First-principles data

We ran r²SCAN on IrBe in P-6m2, No. 187 and found that its unit cell volume is 22.72 Å³ and its number of formula units Z is 1. We ran vdW-DF-cx on Ca$_2$IrGaN in P4/mmm, No. 123 and found that its unit cell volume (5 atoms) is 93.62 Å³. We ran GGA-PBE on Cs$_2$PbCdBr$_5$Cl in P4/mmm, No. 123 and found that its unit cell volume is 384.4 Å³ and its number of atoms in the cell is 10. We ran r²SCAN on Pt$_3$Bi$_2$S$_2$ in I2$_1$3, No. 199 and found that its unit cell volume is 613.2 Å³ and its number of atoms in the cell is 28. When LiMnAs in R-3m, No. 166 is calculated with r²SCAN, the unit cell volume (hexagonal axes, Z = 6) is 329.6 Å³ and the volume per atom is 18.31 Å³. When cubic cadmium telluride is calculated with PBE+D3(BJ), the unit cell volume is 273.3 Å³ and the number of formula units Z is 4. We ran PET-OMat-S (machine-learned potential) on In$_3$PAs$_2$ in P3m1, No. 156 and found that its unit cell volume is 171.4 Å³ and its number of formula units Z is 1. When In$_3$NPSb in Cm, No. 8 is calculated with HSE, the unit cell volume (Z = 2) is 296.3 Å³. We ran PET-OMat-S (machine-learned potential) on δ-TiCu in P4/mmm, No. 123 (remark: doubtful: it relaxed to a cell whose proportions differ from the given one's by over 8%) and found that its unit cell volume (Z = 1) is 28.82 Å³. When ordered Hg$_{0.5}$Zn$_{0.5}$S$_{0.75}$Te$_{0.25}$ in P3m1, No. 156 is calculated with MACE-MPA-0 (machine-learned potential), the unit cell volume (8 atoms) is 204.4 Å³. When La$_7$Cu$_3$ in P6$_3$mc, No. 186 is calculated with r²SCAN, the unit cell volume (Z = 2) is 605.4 Å³ and the volume per atom is 30.27 Å³. We ran HSE on Rb$_4$NiPtAs$_4$ in C2/m, No. 12 and found that its unit cell volume (Z = 2) is 608.6 Å³. We ran r²SCAN on Cd3AsI3 in Amm2 and found that its unit cell volume (14 atoms) is 532.8 Å³ and its volume per atom is 38.06 Å³. When Rb$_2$PtSi$_2$ in P-3m1, No. 164 is calculated with AM05, the unit cell volume (5 atoms) is 204.7 Å³ and the volume per atom is 40.94 Å³. We ran r²SCAN+rVV10 on PbBr$_2$ (lead bromide) in R-3m, No. 166 and found that its unit cell volume (hexagonal axes, Z = 3) is 316.5 Å³. We ran SevenNet-0 (machine-learned potential) on Ti$_2$PdAl$_8$ in P4/mmm, No. 123 and found that its unit cell volume (Z = 1) is 178.8 Å³. When HfVN$_2$ in P-6m2, No. 187 is calculated with GGA-PBE, the unit cell volume is 40.48 Å³, the number of atoms in the cell is 4 and the volume per atom is 10.12 Å³. We ran r²SCAN on Ga5PAs3Sb in Imm2 and found that its unit cell volume is 467.2 Å³ and its number of formula units Z is 2. When Ho$_3$Mn$_4$Au$_4$ in Fmm2, No. 42 is calculated with GGA-PBE, the unit cell volume (Z = 4) is 926.2 Å³. When rhombohedral perovskite lanthanum gallate is calculated with revPBE, the unit cell volume (hexagonal axes, Z = 6) is 372.4 Å³. We ran GGA-PBEsol on ScIn$_3$O$_6$ in R3, No. 146 and found that its unit cell volume (hexagonal axes) is 373.6 Å³ and its number of formula units Z is 3. We ran r²SCAN on Mn$_3$NiSi$_4$ in R3, No. 146 and found that its unit cell volume (hexagonal axes, Z = 3) is 274.8 Å³. When Ga$_5$N$_2$AsSb$_2$ in R3m, No. 160 is calculated with HISS, the unit cell volume (hexagonal axes, Z = 3) is 591.7 Å³. We ran r²SCAN on Mn$_{31}$OsN$_{32}$ in Pm-3m, No. 221 and found that its unit cell volume is 592.0 Å³ and its number of formula units Z is 1.